According to r2SCAN+rVV10, C₈H₁₀Cl₂N₆Zn in C2/c has an E_above_hull of 177 meV atom⁻¹, a cohesive energy of the solid of 4.60 eV/atom and a D_calc of 1.85 g cm⁻³.
According to PBEsol, In₃Nb₂HfTi₆ in Cmmm (biaxially strained by -2.4% in the (001) plane) has a DOS within ~0.4 eV of EF of 1.132 states/eV per atom, a strain energy per atom of 9.484 meV atom⁻¹ and a mean biaxial stress (tension positive) of -3.489 GPa.
At the r2SCAN with HSE06 band edges level, nitrogen on the aluminum site in wurtzite AlN in P6₃mc (under the most favorable growth conditions for the defect) (remark: further charges may be stable) shows a ΔHf (EF = E_VBM + Eg/2) of 9.41 eV.
At the r2SCAN+rVV10 level, C₅H₅BrClN in Pca2₁ shows an E_above_hull of 249 meV atom⁻¹, a cohesive energy of the solid of 4.57 eV/atom and a D_calc of 2.03 g cm⁻³.
At the r2SCAN level, Ir₂TiHf in Cmcm shows a ρ × λ (worst axis) of 15.7 ×10⁻¹⁶ Ω m².
At the r2SCAN level, Cu2ZrTeSe2 in C2/m shows an ε(0) of 15.8.
According to r2SCAN+rVV10, Zn₀.₆₃Al₀.₂₂W₀.₁Mg₀.₀₅O₁.₃₁ glass (remark: a learned potential made the glass) has a material density of 5.24 g cm⁻³.
According to r2SCAN, Sn₀.₄₄Si₀.₂₉Zn₀.₁₅In₀.₁₂O₁.₇₉ glass (remark: a learned potential made the glass) has a dielectric constant κ (static) of 12.141.
According to r2SCAN, Cs2AlU3O12 in R-3m has a plasma energy ħω_p of 1.22 eV, a root-mean-square Fermi velocity of 1.54 ×10⁵ m/s, a product of electrical resistivity ρ and carrier mean free path λ of 57.2 ×10⁻¹⁶ Ω m², a smallest principal plasma frequency of 0.94 eV, a maximum plasma energy ħω_p of 1.64 eV and a figure of merit ρλ along the optimal transport axis of 35.7 ×10⁻¹⁶ Ω m².
At the r2SCAN+rVV10 level, orthorhombic CsPbBr₃(010) with a Nb(110) overlayer (remark: this method failed a lab check: work of separation) shows an ideal work of separation (W_sep) of 1.67 J m⁻².
At the r2SCAN level, a carbon–yttrium defect pair (C_Al–Y_Al) in sapphire (Al₂O₃) (remark: the host may rearrange around C_Al–Y_Al(+3)) shows a (+3/+2) charge transition level above the VBM of -0.49 eV.
According to r2SCAN, AlAu₃Sr₃ in C2/m has a Sr 4d partial density of states at the Fermi level per eV per Sr atom of 0.64, an Au 5d partial density of states at the Fermi level per eV per Au atom of 0.067 and an Al 3p partial density of states at the Fermi level per eV per Al atom of 0.97.
According to r2SCAN, C36 Mg₂Th in P6₃/mmc has a real part of the relative permittivity at 633 nm of -20 and an imaginary permittivity ε″ at 633 nm of 25.
At the PBEsol level, HgAsP in R3m (remark: without LO-TO splitting) shows a highest Γ-point phonon frequency of 417 cm^-1.
According to r2SCAN+U, SrVAs₂O₈ (111̄) in C2/m (O-terminated, with Sr beneath, from the bulk band edges) has a VBM depth below vacuum of 5.92 eV.
According to PET-OMAD-S (machine-learned potential), NbRbI₆ in R3̄ has a Hill shear modulus of 3.55 GPa, a VRH Young's modulus of 9.54 GPa, a c11 of 13.32 GPa, a c12 of 6.40 GPa, a c13 of 8.54 GPa and a c33 of 22.72 GPa.
At the r2SCAN with HSE06 band edges level, lanthanum replacing calcium in MgCaSi in Pnma shows a (+1/0) charge transition level above the VBM of 0.28 eV and a (+1/0) charge transition level below the CBM of 0.01 eV.
At the r2SCAN+rVV10 with HSE06 band edges level, N on Se's site in In2TeSe2 in I41md (in the growth that favours it most) shows a ΔHf (EF = E_VBM + Eg/2) of 2.85 eV.
According to r2SCAN, GaIrNi₂ in P4/mmm has a real part of the relative permittivity at 633 nm of -1.9 and an imaginary permittivity ε″ at 633 nm of 20.
According to r2SCAN+rVV10, TiRb₂P₂ (010) in Ibam has a surface electron affinity at the semilocal level of 1.58 eV and a surface ionization potential (semilocal DFT) of 2.22 eV.
At the optPBE-vdW level, V₂HfO₄ in Imma shows a harmonic average of the effective mass of holes over crystal directions of 0.899 m_e and a maximum local spin moment of 2.114 μ_B.
Measurements on Be2C (Fm-3m) find a formation enthalpy of -117.2 kJ/mol, or -0.4049 eV/atom (298 K). At the r2SCAN+rVV10 level, Be2C in Fm-3m shows a formation energy of -0.30 eV/atom.
According to rev-vdW-DF2, Ga₃Se₂S in P3m1 (biaxially strained by +0.75% in the (0001) plane) has a volume per atom of 24.0 A^3/atom.
According to PBEsol, LiNaFr₂Te₂ in P4̄m2 has a volume per atom of 37.8 A^3/atom.
At the r2SCAN+SOC level, holes in the valence band of Ga₂CaAs₂ in R3̄m (remark: The undoped crystal's own electrons and holes change the coefficient by 10 μV/K or more up to 10¹⁹ per cm³ at 600 K and up to 10¹⁹ at 900 K, and the second set's often at heavier doping and lower temperature too. Those values hang on the gap, and on giving electrons and holes the same relaxation time. r2SCAN usually makes a gap too narrow. HSE06 gives these bands a gap of 0.38 eV) shows a S at carrier concentration 1e+18 cm⁻³ and T = 600 K of 75 μV/K, a S at carrier concentration 1e+19 cm⁻³ and T = 600 K of 158 μV/K and a S at carrier concentration 1e+20 cm⁻³ and T = 600 K of 65 μV/K.
At the r2SCAN+SOC level, holes in the valence band of rhombohedral AlF₃ (remark: The holes are so heavy that they may hop rather than move in bands, which the calculation assumes) shows a S at carrier concentration 1e+18 cm⁻³ and T = 300 K of 810 μV/K, a S at carrier concentration 1e+19 cm⁻³ and T = 300 K of 612 μV/K, a S at carrier concentration 1e+20 cm⁻³ and T = 300 K of 416 μV/K and a S at carrier concentration 1e+21 cm⁻³ and T = 300 K of 232 μV/K.
According to r2SCAN+rVV10 with HSE06 band edges, Sn on In's site in In2Te3 in I41md has a number of unpaired electrons (q = +1) of 0.00, a number of unpaired electrons (q = 0) of 1 and a number of unpaired electrons (q = -1) of 0.00.
At the r2SCAN+rVV10 with HSE06 band edges level, a selenium-site vacancy in alpha-GeSe (under the most favorable growth conditions for the defect) shows a ΔHf (EF = E_VBM + Eg/2) of 2.04 eV.
At the HSE06 level, chlorine replacing oxygen in wadsleyite (Mg₂SiO₄) in Imma (Wyckoff 4e, x = 0, y = 0.25, z = 0.78) shows a (+1/0) charge transition level above the VBM of 6.54 eV and a (+1/0) charge transition level below the CBM of 0.10 eV.
At the r2SCAN level, Co₄Sc₄Ge₇ in I4/mmm shows a maximum local magnetic moment of 0.77 μ_B, a magnetisation μ0M of 0.00 T, an abs((N_↑ − N_↓)/(N_↑ + N_↓)) at EF of 0.00 % and an energetic preference for ferromagnetism over the lowest-lying alternative ordering of -10 meV per magnetic atom.
According to r2SCAN+rVV10, NbLaF₇ in P1̄ has a D_calc of 4.90 g cm⁻³, an energy above the convex hull of competing phases of 39 meV atom⁻¹ and a cohesive energy of the solid of 5.72 eV/atom.
At the HSE06 level, the (10-11) surface of HfCu2 in P6/mmm (20.1 Å film) shows a theoretical bandgap energy of 0.00 eV.